First-principles data

1. Ti3Sn (Pm-3m, No. 221), applied [110]–[001] shear of +3.38%: DFT (LDA) (remark: doubtful) average Fermi velocity 1.985 10⁵ m/s
2. InSb (P6_3/mmc, No. 194), at a pressure of 1 GPa: MVS (remark: doubtful) average Fermi velocity 7.907 10⁵ m/s
3. NbVPd2 (P4/mmm, No. 123): hybrid DFT (HSE06) (remark: doubtful) average Fermi velocity 5.290 10⁵ m/s
4. Lu2PtPd (Fm-3m, No. 225): DFT-PBEsol (remark: doubtful) average Fermi velocity 7.352 10⁵ m/s
5. V2MoRh (Fm-3m, No. 225): DFT-PBEsol (remark: doubtful) average Fermi velocity 2.596 10⁵ m/s
6. PtCu3 (Pm-3m, No. 221), +1% biaxial strain parallel to (110): DFT (LDA) (remark: doubtful) average Fermi velocity 5.183 10⁵ m/s
7. L12 VRh3, +1.6% biaxial strain parallel to (001): vdW-DF-C09 average Fermi velocity 4.744 10⁵ m/s, elastic strain energy 9.793 meV atom⁻¹, average in-plane stress (σxx + σyy)/2 (tensile > 0) 7.030 GPa
8. CaRhP (P-6m2, No. 187): HSE12s average Fermi velocity 5.269 10⁵ m/s
9. Y2IrIn (P4/mmm, No. 123): r2SCAN+SOC average Fermi velocity 5.242 10⁵ m/s
10. L12 CrPt3 (Pm-3m), -1.5% biaxial strain in the (001) plane: LAK (remark: doubtful) average Fermi velocity 3.005 10⁵ m/s
11. BaAgSn (P-6m2): AM05 average Fermi velocity 5.363 10⁵ m/s
12. IrCu3 (P-6m2, No. 187): vdW-DF-C09 (remark: doubtful) average Fermi velocity 5.156 10⁵ m/s
13. Lu2PdAg (P4/mmm, No. 123): WC+SOC (remark: doubtful) average Fermi velocity 5.470 10⁵ m/s
14. WC (P6_3/mmc, No. 194): DFT-PBEsol (remark: doubtful) average Fermi velocity 3.615 10⁵ m/s
15. ScPt2In (P4/mmm): WC+SOC (remark: doubtful) average Fermi velocity 5.251 10⁵ m/s